Compound & Symmetry & Theory & Remark & Result \\
\hline
CrC6O6 & Pnma & PBE+D3 & D3 may have made this false & unit cell volume (Z = 4) 808.6 Å³; volume per atom 15.55 Å³ \\
hexagonal magnesium boronitride & - & r2SCAN+rVV10 & - & unit cell volume 172.2 Å³; number of atoms in the cell 14 \\
Pt1 S4 Zr1 & P2/m, monoclinic & SevenNet-l3i5+D3(BJ) (machine-learned potential) & - & unit cell volume (6 atoms) 116.2 Å³ \\
mercury(II) metavanadate (HgV$_{2}$O$_{6}$) & Pbcn, orthorhombic & r2SCAN+D4 & - & unit cell volume (Z = 4) 406.4 Å³ \\
Ca1 O11 V4 & C2/m, monoclinic & r²SCAN & - & unit cell volume (32 atoms) 412.8 Å³ \\
Cu14 Mn1 Ni1 & Amm2, orthorhombic & r²SCAN & - & unit cell volume 370.2 Å³; number of atoms in the cell 32 \\
TaNbMo2 & Pm & OFR2 & - & unit cell volume 65.78 Å³; number of formula units Z 1 \\
Pt6 Rh2 Ru1 & C2/m, monoclinic & MACE-MPA-0 (machine-learned potential) & - & unit cell volume 271.1 Å³; number of atoms in the cell 18; volume per atom 15.06 Å³ \\
pyrite-type silicon diarsenide & - & r²SCAN & - & unit cell volume 222.2 Å³; number of formula units Z 4; volume per atom 18.52 Å³ \\
Cr3 Ge5 Se2 Te6 & Cm, monoclinic & PBEsol & - & unit cell volume (Z = 2) 744.1 Å³ \\
O3 Sn1 Ta1 & C2, monoclinic & r²SCAN & - & unit cell volume 335.3 Å³; number of formula units Z 4; volume per atom 16.77 Å³ \\
Ba3Pd2PtMn3Ga3 & Cm & SevenNet-l3i5 (machine-learned potential) & - & unit cell volume 606.4 Å³; number of formula units Z 2 \\
Li3SbO4 & I4/mmm & PET-OMAD-S (machine-learned potential) & - & unit cell volume (16 atoms) 146.5 Å³ \\
Ir1 Nd2 P2 & P6$_{3}$/mmc, hexagonal & r²SCAN & - & unit cell volume 222.9 Å³; number of formula units Z 2 \\
Mo1 N6 Ti5 & P6$_{3}$/mmc, hexagonal & r²SCAN & - & unit cell volume (24 atoms) 229.4 Å³ \\
As5 Ga3 In3 P1 & Pmm2, orthorhombic & PBEsol & - & unit cell volume (Z = 1) 299.0 Å³ \\
NaCdNi2F7 & Imma & PBE+U & - & unit cell volume (Z = 4) 557.9 Å³ \\
RbNaS & P-6m2 & SCAN+rVV10 & - & unit cell volume (Z = 1) 87.24 Å³ \\
C1 In8 & Pma2, orthorhombic & r²SCAN & - & unit cell volume (Z = 8) 1777 Å³ \\
Pb3SiGe8 & P1 & PET-OMat-S (machine-learned potential) & - & unit cell volume (12 atoms) 335.4 Å³; volume per atom 27.95 Å³ \\
GdC2 & I4/mmm & r²SCAN & - & unit cell volume 87.72 Å³; number of formula units Z 2; volume per atom 14.62 Å³ \\
Pb2SeS & C2/m & PET-OMAD-S (machine-learned potential) & - & unit cell volume 432.8 Å³; number of atoms in the cell 16 \\
Ag1 Se1 Te1 Y1 & P2/m, monoclinic & r²SCAN & - & unit cell volume (8 atoms) 215.3 Å³ \\
Ga1 Mn1 Si1 & I4mm, tetragonal & r²SCAN & - & unit cell volume (Z = 2) 72.54 Å³ \\